{"compound": "C20H20I3N4O2Re", "space_group": "P-1", "method": "r²SCAN+rVV10", "magnitude of the O quadrupole coupling constant [MHz]": 5.02, "O NQR frequency ν_NQR (highest line) [MHz]": 1.51}
{"compound": "SrMg₂As₂", "space_group": "P-3m1, #164", "method": "r²SCAN+rVV10", "magnitude of the Mg quadrupole coupling constant [MHz]": 0.767, "Mg NQR frequency ν_NQR (highest line) [MHz]": 0.230, "arsenic electric field gradient (Vzz) [×10²¹ V/m²]": 0.32, "asymmetry parameter η of the As EFG tensor": 0.00, "magnitude of the As quadrupole coupling constant [MHz]": 2.41, "As NQR frequency ν_NQR (highest line) [MHz]": 1.21}
{"compound": "CaCu₃Ga₄", "space_group": "P4/mmm, #123", "method": "DFT-r2SCAN", "magnitude of the Ga quadrupole coupling constant [MHz]": 8.10, "Ga NQR frequency ν_NQR (highest line) [MHz]": 4.45}
{"compound": "ordered SrZn₂Sn₁.₅Ge₀.₅", "space_group": "P-4m2, #115", "method": "DFT-r2SCAN", "magnitude of the Ge quadrupole coupling constant [MHz]": 60.1, "Ge NQR frequency ν_NQR (highest line) [MHz]": 10.0}
{"compound": "Sr2BiInO6", "space_group": "P21/c", "method": "DFT-r2SCAN", "magnitude of the Bi quadrupole coupling constant [MHz]": 31.6, "Bi NQR frequency ν_NQR (highest line) [MHz]": 5.03, "indium electric field gradient (Vzz) [×10²¹ V/m²]": -1.32, "asymmetry parameter η of the In EFG tensor": 0.85, "magnitude of the In quadrupole coupling constant [MHz]": 24.7, "In NQR frequency ν_NQR (highest line) [MHz]": 3.86}
{"compound": "EuB₂O₄", "space_group": "Pbcn, #60", "method": "DFT-r2SCAN", "magnitude of the B quadrupole coupling constant [MHz]": 2.46, "B NQR frequency ν_NQR (highest line) [MHz]": 1.29}
{"compound": "TlMgMnCl₆", "space_group": "P-3, #147", "method": "r²SCAN+U+rVV10", "magnitude of the Mn quadrupole coupling constant [MHz]": 13.3, "Mn NQR frequency ν_NQR (highest line) [MHz]": 3.98}
{"compound": "Zr₂NiAl₅", "space_group": "Pbam, #55", "method": "DFT-r2SCAN", "magnitude of the Ni quadrupole coupling constant [MHz]": 12.1, "Ni NQR frequency ν_NQR (highest line) [MHz]": 6.06}
{"compound": "BaSrRhAs", "space_group": "Amm2, #38", "method": "r²SCAN+rVV10", "magnitude of the Sr quadrupole coupling constant [MHz]": 37.7, "Sr NQR frequency ν_NQR (highest line) [MHz]": 6.14, "rhodium electric field gradient (Vzz) [×10²¹ V/m²]": -20.0, "asymmetry parameter η of the Rh EFG tensor": 0.08, "arsenic electric field gradient (Vzz) [×10²¹ V/m²]": -6.07, "asymmetry parameter η of the As EFG tensor": 0.22}
{"compound": "MgFe₂AsO₄", "space_group": "C2/c, #15", "method": "r²SCAN+U", "magnitude of the As quadrupole coupling constant [MHz]": 245, "As NQR frequency ν_NQR (highest line) [MHz]": 123}
{"compound": "TiTaTe₄", "space_group": "P-3m1, #164", "method": "r²SCAN+rVV10", "magnitude of the Ta quadrupole coupling constant [MHz]": 1555, "Ta NQR frequency ν_NQR (highest line) [MHz]": 333}
{"compound": "LaNi₂Ga₃", "space_group": "Cmcm, #63", "method": "DFT-r2SCAN", "magnitude of the Ni quadrupole coupling constant [MHz]": 6.62, "Ni NQR frequency ν_NQR (highest line) [MHz]": 3.39}
{"compound": "LaPdCuGa₂", "space_group": "P4/nmm, #129", "method": "DFT-r2SCAN", "magnitude of the Pd quadrupole coupling constant [MHz]": 13.8, "Pd NQR frequency ν_NQR (highest line) [MHz]": 4.15, "copper electric field gradient (Vzz) [×10²¹ V/m²]": 1.24, "asymmetry parameter η of the Cu EFG tensor": 0.00, "magnitude of the Cu quadrupole coupling constant [MHz]": 6.59, "Cu NQR frequency ν_NQR (highest line) [MHz]": 3.29}
{"compound": "TiNiZn", "space_group": "Cmcm", "method": "DFT-r2SCAN", "magnitude of the Ni quadrupole coupling constant [MHz]": 9.89, "Ni NQR frequency ν_NQR (highest line) [MHz]": 4.94, "zinc electric field gradient (Vzz) [×10²¹ V/m²]": 5.87, "asymmetry parameter η of the Zn EFG tensor": 0.27, "magnitude of the Zn quadrupole coupling constant [MHz]": 17.3, "Zn NQR frequency ν_NQR (highest line) [MHz]": 5.12}
{"compound": "Sr₄Mn₃Ge₃O₁₅", "space_group": "P6₃/m, #176", "method": "r²SCAN+U", "magnitude of the Ge quadrupole coupling constant [MHz]": 20.0, "Ge NQR frequency ν_NQR (highest line) [MHz]": 3.32}
{"compound": "Ti6GaAs2", "space_group": "P-62m", "method": "DFT-r2SCAN", "magnitude of the As quadrupole coupling constant [MHz]": 23.8, "As NQR frequency ν_NQR (highest line) [MHz]": 11.9}
{"compound": "LiRuF₄", "space_group": "P2₁/c, #14", "method": "DFT-r2SCAN", "magnitude of the Ru quadrupole coupling constant [MHz]": 171, "Ru NQR frequency ν_NQR (highest line) [MHz]": 48.2}
{"compound": "Th₂Al₂C₃", "space_group": "Pnnm, #58", "method": "DFT-r2SCAN", "magnitude of the Al quadrupole coupling constant [MHz]": 4.17, "Al NQR frequency ν_NQR (highest line) [MHz]": 1.24}
{"compound": "ZrIrCu", "space_group": "Cmcm", "method": "DFT-r2SCAN", "magnitude of the Cu quadrupole coupling constant [MHz]": 24.5, "Cu NQR frequency ν_NQR (highest line) [MHz]": 12.3}
{"compound": "NaClF₅", "space_group": "Cmcm, #63", "method": "DFT-r2SCAN", "magnitude of the Cl quadrupole coupling constant [MHz]": 93.1, "Cl NQR frequency ν_NQR (highest line) [MHz]": 46.6}
{"compound": "CaNiPdAs2", "space_group": "I-4m2", "method": "DFT-r2SCAN", "magnitude of the Ni quadrupole coupling constant [MHz]": 5.01, "Ni NQR frequency ν_NQR (highest line) [MHz]": 2.51, "arsenic electric field gradient (Vzz) [×10²¹ V/m²]": 13.6, "asymmetry parameter η of the As EFG tensor": 0.18, "magnitude of the As quadrupole coupling constant [MHz]": 102, "As NQR frequency ν_NQR (highest line) [MHz]": 51.3}
{"compound": "Ba₂Cu₂Cm₂Ti₂O₁₁", "space_group": "P4/mmm, #123", "method": "r²SCAN+U", "magnitude of the Cu quadrupole coupling constant [MHz]": 57.4, "Cu NQR frequency ν_NQR (highest line) [MHz]": 28.7, "titanium electric field gradient (Vzz) [×10²¹ V/m²]": -4.22, "asymmetry parameter η of the Ti EFG tensor": 0.00, "magnitude of the Ti quadrupole coupling constant [MHz]": 25.2, "Ti NQR frequency ν_NQR (highest line) [MHz]": 5.40}
{"compound": "Hf₄AlGeN₂", "space_group": "P-6m2, #187", "method": "DFT-r2SCAN", "magnitude of the Ge quadrupole coupling constant [MHz]": 79.0, "Ge NQR frequency ν_NQR (highest line) [MHz]": 13.2, "nitrogen electric field gradient (Vzz) [×10²¹ V/m²]": -0.15, "asymmetry parameter η of the N EFG tensor": 0.00, "magnitude of the N quadrupole coupling constant [MHz]": 0.075, "N NQR frequency ν_NQR (highest line) [MHz]": 0.056}
{"compound": "Sr₂MgAg₄Sn₃", "space_group": "P-4m2, #115", "method": "DFT-r2SCAN", "magnitude of the Mg quadrupole coupling constant [MHz]": 3.35, "Mg NQR frequency ν_NQR (highest line) [MHz]": 1.00}